First-principles data

beta-GaO(OH) in Pmn21, holes by r2SCAN+SOC → thermoelectric power (TEP) at 900 K with doping of 1e+18 per cubic centimetre 882 uV/K, thermoelectric power (TEP) at 900 K with doping of 1e+19 per cubic centimetre 684 uV/K, thermoelectric power (TEP) at 900 K with doping of 1e+20 per cubic centimetre 486 uV/K, thermoelectric power (TEP) at 900 K with doping of 1e+21 per cubic centimetre 293 uV/K
monoclinic HfO2 in P21/c, electrons by HSE06+SOC → thermoelectric power (TEP) at 900 K with doping of 1e+18 per cubic centimetre -724 uV/K, thermoelectric power (TEP) at 900 K with doping of 1e+19 per cubic centimetre -526 uV/K, thermoelectric power (TEP) at 900 K with doping of 1e+20 per cubic centimetre -330 uV/K, thermoelectric power (TEP) at 900 K with doping of 1e+21 per cubic centimetre -154 uV/K
Sr$_4$Sn$_4$O$_{11}$ in Pm, monoclinic, p-type conduction by HSE06+SOC → thermoelectric power (TEP) at 900 K with doping of 1e+18 per cubic centimetre -100 uV/K, thermoelectric power (TEP) at 900 K with doping of 1e+19 per cubic centimetre 395 uV/K, thermoelectric power (TEP) at 900 K with doping of 1e+20 per cubic centimetre 266 uV/K, thermoelectric power (TEP) at 900 K with doping of 1e+21 per cubic centimetre 86 uV/K
CuGaGeS$_4$ in I$\bar{4}$, tetragonal, p-type conduction by HSE06+SOC → thermoelectric power (TEP) at 900 K with doping of 1e+18 per cubic centimetre 798 uV/K, thermoelectric power (TEP) at 900 K with doping of 1e+19 per cubic centimetre 600 uV/K, thermoelectric power (TEP) at 900 K with doping of 1e+20 per cubic centimetre 402 uV/K, thermoelectric power (TEP) at 900 K with doping of 1e+21 per cubic centimetre 210 uV/K
Sr2ScNbO6 in P21/c, holes by HSE06+SOC → thermoelectric power (TEP) at 900 K with doping of 1e+18 per cubic centimetre 882 uV/K, thermoelectric power (TEP) at 900 K with doping of 1e+19 per cubic centimetre 683 uV/K, thermoelectric power (TEP) at 900 K with doping of 1e+20 per cubic centimetre 485 uV/K, thermoelectric power (TEP) at 900 K with doping of 1e+21 per cubic centimetre 286 uV/K
Ca$_2$GeSiN$_4$ in I$\bar{4}$, tetragonal, p-type conduction by r2SCAN+SOC → thermoelectric power (TEP) at 900 K with doping of 1e+18 per cubic centimetre 853 uV/K, thermoelectric power (TEP) at 900 K with doping of 1e+19 per cubic centimetre 655 uV/K, thermoelectric power (TEP) at 900 K with doping of 1e+20 per cubic centimetre 457 uV/K, thermoelectric power (TEP) at 900 K with doping of 1e+21 per cubic centimetre 259 uV/K
As2 Cu1 Y1 Zn1 in P3m1, hole transport by HSE06+SOC → thermoelectric power (TEP) at 900 K with doping of 1e+18 per cubic centimetre 58 uV/K, thermoelectric power (TEP) at 900 K with doping of 1e+19 per cubic centimetre 211 uV/K, thermoelectric power (TEP) at 900 K with doping of 1e+20 per cubic centimetre 178 uV/K
TbAgSe$_2$ in I4$_1$md, tetragonal, negative charge carriers (e⁻) by r2SCAN+SOC (remark: The undoped crystal's own electrons and holes change the coefficient by 10 μV/K or more up to 10¹⁸ per cm³ at 900 K, and the second set's often at heavier doping and lower temperature too. Those values hang on the gap, and on giving electrons and holes the same relaxation time. r2SCAN usually makes a gap too narrow. In the DFT code and without spin-orbit coupling, HSE06 gives these bands a gap of 1.43 eV) → thermoelectric power (TEP) at 900 K with doping of 1e+18 per cubic centimetre -486 uV/K, thermoelectric power (TEP) at 900 K with doping of 1e+19 per cubic centimetre -319 uV/K, thermoelectric power (TEP) at 900 K with doping of 1e+20 per cubic centimetre -189 uV/K, thermoelectric power (TEP) at 900 K with doping of 1e+21 per cubic centimetre -138 uV/K
Mg$_6$ZrS$_8$ in Fm$\bar{3}$m, cubic, p-type conduction by r2SCAN+SOC → thermoelectric power (TEP) at 900 K with doping of 1e+18 per cubic centimetre 779 uV/K, thermoelectric power (TEP) at 900 K with doping of 1e+19 per cubic centimetre 581 uV/K, thermoelectric power (TEP) at 900 K with doping of 1e+20 per cubic centimetre 383 uV/K, thermoelectric power (TEP) at 900 K with doping of 1e+21 per cubic centimetre 190 uV/K
α-LiAlH$_4$, p-type conduction by r2SCAN+SOC → thermoelectric power (TEP) at 900 K with doping of 1e+18 per cubic centimetre 708 uV/K, thermoelectric power (TEP) at 900 K with doping of 1e+19 per cubic centimetre 510 uV/K, thermoelectric power (TEP) at 900 K with doping of 1e+20 per cubic centimetre 313 uV/K, thermoelectric power (TEP) at 900 K with doping of 1e+21 per cubic centimetre 130 uV/K
NaBaScSi2O7 in P21/m, holes by r2SCAN+SOC → thermoelectric power (TEP) at 900 K with doping of 1e+18 per cubic centimetre 811 uV/K, thermoelectric power (TEP) at 900 K with doping of 1e+19 per cubic centimetre 612 uV/K, thermoelectric power (TEP) at 900 K with doping of 1e+20 per cubic centimetre 414 uV/K, thermoelectric power (TEP) at 900 K with doping of 1e+21 per cubic centimetre 219 uV/K
Ag$_2$Al$_2$Se$_3$S in C2, monoclinic, negative charge carriers (e⁻) by HSE06+SOC → thermoelectric power (TEP) at 900 K with doping of 1e+18 per cubic centimetre -424 uV/K, thermoelectric power (TEP) at 900 K with doping of 1e+19 per cubic centimetre -233 uV/K, thermoelectric power (TEP) at 900 K with doping of 1e+20 per cubic centimetre -84 uV/K
Ir$_3$Ge$_7$ in Im$\bar{3}$m, cubic, p-type conduction by HSE06+SOC → thermoelectric power (TEP) at 900 K with doping of 1e+18 per cubic centimetre 43 uV/K, thermoelectric power (TEP) at 900 K with doping of 1e+19 per cubic centimetre 44 uV/K, thermoelectric power (TEP) at 900 K with doping of 1e+20 per cubic centimetre 52 uV/K, thermoelectric power (TEP) at 900 K with doping of 1e+21 per cubic centimetre 60 uV/K
Lu2Hf2O7 in C2/m, electrons by r2SCAN+SOC → thermoelectric power (TEP) at 900 K with doping of 1e+18 per cubic centimetre -540 uV/K, thermoelectric power (TEP) at 900 K with doping of 1e+19 per cubic centimetre -343 uV/K, thermoelectric power (TEP) at 900 K with doping of 1e+20 per cubic centimetre -160 uV/K
HgGeS in Pmmn, orthorhombic, negative charge carriers (e⁻) by r2SCAN+SOC (remark: The undoped crystal's own electrons and holes change the coefficient by 10 μV/K or more up to 10²⁰ per cm³ at 300 K, up to 10²⁰ at 600 K and up to 10²⁰ at 900 K, and the second set's often at heavier doping and lower temperature too. Those values hang on the overlap, and on giving electrons and holes the same relaxation time. r2SCAN can close a real gap. HSE06 gives these bands no gap) → thermoelectric power (TEP) at 900 K with doping of 1e+18 per cubic centimetre -24 uV/K, thermoelectric power (TEP) at 900 K with doping of 1e+19 per cubic centimetre -25 uV/K, thermoelectric power (TEP) at 900 K with doping of 1e+20 per cubic centimetre -43 uV/K, thermoelectric power (TEP) at 900 K with doping of 1e+21 per cubic centimetre -85 uV/K
gamma-LiBO$_2$, p-type conduction by HSE06+SOC → thermoelectric power (TEP) at 900 K with doping of 1e+18 per cubic centimetre 868 uV/K, thermoelectric power (TEP) at 900 K with doping of 1e+19 per cubic centimetre 670 uV/K, thermoelectric power (TEP) at 900 K with doping of 1e+20 per cubic centimetre 472 uV/K, thermoelectric power (TEP) at 900 K with doping of 1e+21 per cubic centimetre 280 uV/K
1T-HfS$_2$, p-type conduction by HSE06+SOC → thermoelectric power (TEP) at 900 K with doping of 1e+18 per cubic centimetre 702 uV/K, thermoelectric power (TEP) at 900 K with doping of 1e+19 per cubic centimetre 504 uV/K, thermoelectric power (TEP) at 900 K with doping of 1e+20 per cubic centimetre 308 uV/K, thermoelectric power (TEP) at 900 K with doping of 1e+21 per cubic centimetre 132 uV/K
ScRuP in P$\bar{6}$2m, hexagonal, negative charge carriers (e⁻) by r2SCAN+SOC (remark: The undoped crystal's own electrons and holes change the coefficient by 10 μV/K or more up to 10²¹ per cm³ at 300 K, up to 10²¹ at 600 K and up to 10²¹ at 900 K, and the second set's often at heavier doping and lower temperature too. Those values, of which some even have their sign reversed, hang on the overlap, and on giving electrons and holes the same relaxation time. r2SCAN can close a real gap. HSE06 gives these bands no gap) → thermoelectric power (TEP) at 900 K with doping of 1e+18 per cubic centimetre -1 uV/K, thermoelectric power (TEP) at 900 K with doping of 1e+19 per cubic centimetre -1 uV/K, thermoelectric power (TEP) at 900 K with doping of 1e+20 per cubic centimetre -1 uV/K, thermoelectric power (TEP) at 900 K with doping of 1e+21 per cubic centimetre 2 uV/K
ZnGa$_2$GeN$_4$ in I$\bar{4}$2m, tetragonal, p-type conduction by HSE06+SOC → thermoelectric power (TEP) at 900 K with doping of 1e+18 per cubic centimetre 776 uV/K, thermoelectric power (TEP) at 900 K with doping of 1e+19 per cubic centimetre 577 uV/K, thermoelectric power (TEP) at 900 K with doping of 1e+20 per cubic centimetre 381 uV/K, thermoelectric power (TEP) at 900 K with doping of 1e+21 per cubic centimetre 195 uV/K
MgNb$_2$O$_4$ in Pbcm, orthorhombic, negative charge carriers (e⁻) by r2SCAN+SOC → thermoelectric power (TEP) at 900 K with doping of 1e+18 per cubic centimetre -766 uV/K, thermoelectric power (TEP) at 900 K with doping of 1e+19 per cubic centimetre -569 uV/K, thermoelectric power (TEP) at 900 K with doping of 1e+20 per cubic centimetre -371 uV/K, thermoelectric power (TEP) at 900 K with doping of 1e+21 per cubic centimetre -179 uV/K
α-HgS, p-type conduction by HSE06+SOC → thermoelectric power (TEP) at 900 K with doping of 1e+18 per cubic centimetre 755 uV/K, thermoelectric power (TEP) at 900 K with doping of 1e+19 per cubic centimetre 557 uV/K, thermoelectric power (TEP) at 900 K with doping of 1e+20 per cubic centimetre 359 uV/K, thermoelectric power (TEP) at 900 K with doping of 1e+21 per cubic centimetre 166 uV/K
rock-salt BaTe in Fm$\bar{3}$m, cubic, negative charge carriers (e⁻) by r2SCAN+SOC → thermoelectric power (TEP) at 900 K with doping of 1e+18 per cubic centimetre -632 uV/K, thermoelectric power (TEP) at 900 K with doping of 1e+19 per cubic centimetre -435 uV/K, thermoelectric power (TEP) at 900 K with doping of 1e+20 per cubic centimetre -242 uV/K, thermoelectric power (TEP) at 900 K with doping of 1e+21 per cubic centimetre -86 uV/K
Ba$_3$Si$_2$P$_4$ in C2/c, monoclinic, negative charge carriers (e⁻) by HSE06+SOC → thermoelectric power (TEP) at 900 K with doping of 1e+18 per cubic centimetre -605 uV/K, thermoelectric power (TEP) at 900 K with doping of 1e+19 per cubic centimetre -410 uV/K, thermoelectric power (TEP) at 900 K with doping of 1e+20 per cubic centimetre -228 uV/K, thermoelectric power (TEP) at 900 K with doping of 1e+21 per cubic centimetre -85 uV/K
WZ GaAs, p-type conduction by r2SCAN+SOC (remark: The undoped crystal's own electrons and holes change the coefficient by 10 μV/K or more up to 10¹⁸ per cm³ at 900 K, and the second set's often at heavier doping and lower temperature too. Those values hang on the gap, and on giving electrons and holes the same relaxation time. r2SCAN usually makes a gap too narrow. HSE06 gives these bands a gap of 1.23 eV) → thermoelectric power (TEP) at 900 K with doping of 1e+18 per cubic centimetre 551 uV/K, thermoelectric power (TEP) at 900 K with doping of 1e+19 per cubic centimetre 396 uV/K, thermoelectric power (TEP) at 900 K with doping of 1e+20 per cubic centimetre 216 uV/K, thermoelectric power (TEP) at 900 K with doping of 1e+21 per cubic centimetre 93 uV/K
AgZnGaSe$_3$ in Cm, monoclinic, p-type conduction by r2SCAN+SOC (remark: The undoped crystal's own electrons and holes change the coefficient by 10 μV/K or more up to 10¹⁸ per cm³ at 600 K and up to 10¹⁹ at 900 K, and the second set's often at heavier doping and lower temperature too. Those values, of which some even have their sign reversed, hang on the gap, and on giving electrons and holes the same relaxation time. r2SCAN usually makes a gap too narrow. HSE06 gives these bands a gap of 1.14 eV) → thermoelectric power (TEP) at 900 K with doping of 1e+18 per cubic centimetre -82 uV/K, thermoelectric power (TEP) at 900 K with doping of 1e+19 per cubic centimetre 420 uV/K, thermoelectric power (TEP) at 900 K with doping of 1e+20 per cubic centimetre 281 uV/K, thermoelectric power (TEP) at 900 K with doping of 1e+21 per cubic centimetre 95 uV/K
HgCd$_2$Se$_2$S in Cmc2$_1$, orthorhombic, p-type conduction by HSE06+SOC → thermoelectric power (TEP) at 900 K with doping of 1e+18 per cubic centimetre 669 uV/K, thermoelectric power (TEP) at 900 K with doping of 1e+19 per cubic centimetre 478 uV/K, thermoelectric power (TEP) at 900 K with doping of 1e+20 per cubic centimetre 285 uV/K, thermoelectric power (TEP) at 900 K with doping of 1e+21 per cubic centimetre 129 uV/K
BaTeO$_4$ in P2$_1$/c, monoclinic, negative charge carriers (e⁻) by r2SCAN+SOC → thermoelectric power (TEP) at 900 K with doping of 1e+18 per cubic centimetre -570 uV/K, thermoelectric power (TEP) at 900 K with doping of 1e+19 per cubic centimetre -373 uV/K, thermoelectric power (TEP) at 900 K with doping of 1e+20 per cubic centimetre -185 uV/K, thermoelectric power (TEP) at 900 K with doping of 1e+21 per cubic centimetre -54 uV/K
NaNbN2 in R-3m, electrons by r2SCAN+SOC (remark: The undoped crystal's own electrons and holes change the coefficient by 10 μV/K or more up to 10¹⁸ per cm³ at 900 K, and the second set's often at heavier doping and lower temperature too. Those values hang on the gap, and on giving electrons and holes the same relaxation time. r2SCAN usually makes a gap too narrow. HSE06 gives these bands a gap of 1.88 eV) → thermoelectric power (TEP) at 900 K with doping of 1e+18 per cubic centimetre -716 uV/K, thermoelectric power (TEP) at 900 K with doping of 1e+19 per cubic centimetre -531 uV/K, thermoelectric power (TEP) at 900 K with doping of 1e+20 per cubic centimetre -337 uV/K, thermoelectric power (TEP) at 900 K with doping of 1e+21 per cubic centimetre -171 uV/K
wolframite InTaO$_4$, p-type conduction by HSE06+SOC → thermoelectric power (TEP) at 900 K with doping of 1e+18 per cubic centimetre 878 uV/K, thermoelectric power (TEP) at 900 K with doping of 1e+19 per cubic centimetre 680 uV/K, thermoelectric power (TEP) at 900 K with doping of 1e+20 per cubic centimetre 482 uV/K, thermoelectric power (TEP) at 900 K with doping of 1e+21 per cubic centimetre 287 uV/K
SiOF$_2$ in Pnna, orthorhombic, p-type conduction by HSE06+SOC (remark: The holes are so heavy that they may hop rather than move in bands, which the calculation assumes) → thermoelectric power (TEP) at 900 K with doping of 1e+18 per cubic centimetre 878 uV/K, thermoelectric power (TEP) at 900 K with doping of 1e+19 per cubic centimetre 680 uV/K, thermoelectric power (TEP) at 900 K with doping of 1e+20 per cubic centimetre 481 uV/K, thermoelectric power (TEP) at 900 K with doping of 1e+21 per cubic centimetre 282 uV/K
In$_4$GeS$_4$ in Pa$\bar{3}$, cubic, negative charge carriers (e⁻) by HSE06 → thermoelectric power (TEP) at 900 K with doping of 1e+18 per cubic centimetre -414 uV/K, thermoelectric power (TEP) at 900 K with doping of 1e+19 per cubic centimetre -224 uV/K, thermoelectric power (TEP) at 900 K with doping of 1e+20 per cubic centimetre -77 uV/K
Tl3TaSe4 in I-43m, electrons by HSE06+SOC → thermoelectric power (TEP) at 900 K with doping of 1e+18 per cubic centimetre -713 uV/K, thermoelectric power (TEP) at 900 K with doping of 1e+19 per cubic centimetre -515 uV/K, thermoelectric power (TEP) at 900 K with doping of 1e+20 per cubic centimetre -322 uV/K, thermoelectric power (TEP) at 900 K with doping of 1e+21 per cubic centimetre -149 uV/K